* Ti3Mn2Ag (P4/mmm): r2SCAN meta-GGA formation energy -0.08 eV per atom
* Y4GeSiS2 (I-4m2): r2SCAN meta-GGA formation energy -1.67 eV per atom
* HfZrSnTe6 (P3m1, No. 156): DFT-LDA formation energy -0.59 eV per atom
* Pt6AgIn8 (R-3, No. 148): r2SCAN meta-GGA formation energy -0.55 eV per atom